Calculated properties

compound; space group; system; functional; remark; result
4H-silicon carbide; -; N–C defect pair (N_i–C_i); HSE; shallow levels aren't counted; "maximum stable defect charge q 1 e; lowest stable charge state -1 e"
wurtzite aluminum nitride; P6_3mc; Zr–C defect pair (Zr_Al–C_N); HSE; "C_N–Zr_Al(+4) may not be converged; shallow levels aren't counted"; maximum stable defect charge q 4 e
θ-Al2O3; C2/m; interstitial H; HSE; shallow levels aren't counted; "maximum stable defect charge q 1 e; lowest stable charge state -1 e"
zinc-blende CdTe; F-43m; Br on Te's site next to a vacancy of Cd; HSE; shallow levels aren't counted; "maximum stable defect charge q 1 e; lowest stable charge state -1 e"
β-silicon nitride; -; Si–C defect pair (Si_N–C_N); HSE; "the host may rearrange around C_N–Si_N(+4); C_N–Si_N(+4) may not be converged; shallow levels aren't counted"; maximum stable defect charge q 4 e
alpha-quartz silica; P3_221; H–N defect pair (H_i–N_O); HSE; shallow levels aren't counted; maximum stable defect charge q 1 e
bixbyite yttrium oxide; -; O monovacancy; HSE; shallow levels aren't counted; "maximum stable defect charge q 2 e; lowest stable charge state -1 e"
monoclinic hafnium oxide; P2_1/c; Ca–Ba defect pair (Ca_Hf–Ba_Hf); HSE; "the host may rearrange around Ba_Hf–Ca_Hf(+1); a lower state of Ba_Hf–Ca_Hf(+1) may be missing; shallow levels aren't counted"; maximum stable defect charge q 1 e
monoclinic zirconia; -; Si–Ca defect pair (Si_Zr–Ca_Zr); HSE; "the host may rearrange around Ca_Zr–Si_Zr(0); shallow levels aren't counted"; maximum stable defect charge q 0 e
diamond cubic Si; Fd-3m; C on Si's site next to Pt on Si's site; HSE; shallow levels aren't counted; "maximum stable defect charge q 0 e; lowest stable charge state -1 e"
c-boron arsenide; -; Be–As defect pair (Be_B–As_B); HSE; shallow levels aren't counted; "maximum stable defect charge q 1 e; lowest stable charge state -1 e"
sinoite (disilicon dinitride oxide); -; H–H defect pair (H_i–H_i); HSE; shallow levels aren't counted; maximum stable defect charge q 2 e